| Compound | Space group | Method | Reflectance (450 nm) [%] | Reflectance (550 nm) [%] | Reflectance (633 nm) [%] | Reflectance (650 nm) [%] |
|---|---|---|---|---|---|---|
| Sr2Pt4Ge3Sb | P-4m2 | r²SCAN | 49 | 54 | 61 | 63 |